Computed values

crystal  symmetry  method  result
MgZr(BO3)2  P312  AFQMC on cohesion (against r2SCAN)  cohesive energy correction ΔE_coh from AFQMC -0.01 eV per atom
orthorhombic MgCdHg2Se4  Pmm2  PET-OMAD-S (machine-learned potential)  shear modulus (VRH average) 13.95 GPa; aggregate Young's modulus Y (VRH) 38.25 GPa; VRH Poisson's ratio 0.370; polycrystalline longitudinal sound velocity 3.269 km/s; S-wave velocity of the polycrystalline material 1.483 km/s; Debye temperature from elastic wave velocities 164.1 K